Task: estimate the PBEsol result for tetragonal Ni4Sn2Sr (space group I4/mcm).
Answer: net magnetization 0.0 μ_B/atom

Q: What does r2SCAN give for Ca8InGa2 (space group Immm)?
A: The net magnetization is 0.1 μ_B/atom.

Q: What does r2SCAN give for monoclinic CdIrLa2O6 (space group P21/c)?
A: The net magnetization is 0.0 μ_B/atom.

Task: estimate the TASK result for hexagonal MnP2W (space group P63/mmc).
Answer: net magnetization 0.6 μ_B/atom